Compound	Symmetry	System	Method	Remark	Result	experiment
Au<sub>5</sub>Mn	P-62m	shear strain of +4.5% between the [0001] and [1-100] directions	r2SCAN+rVV10	-	total magnetic moment per atom 0.75 μB/atom	-
Ti on CdTe(110)	-	-	r2SCAN with HSE06 band edges	this method failed a lab check: a barrier's change between two contacts on one III–V crystal; this method failed a lab check: a barrier's change between two nitrides or other such compounds on Si or Ge	Schottky barrier height for electrons -0.151 eV; Schottky barrier height for holes 1.39 eV	Ti on CdTe: Schottky barrier for holes = 1.15 eV
C<sub>4</sub>HfZr<sub>3</sub>	Pm-3m	-	PBEsol + spin-orbit coupling	-	superconducting Tc (mu* = 0.10) 0.00 K; superconducting Tc (mu* = 0.16) 0.00 K	-
MnNi3S4	P-43m	-	r²SCAN	-	D(E) averaged from about 0.4 eV below to about 0.4 eV above E<sub>F</sub> 0.560 states/eV per atom	-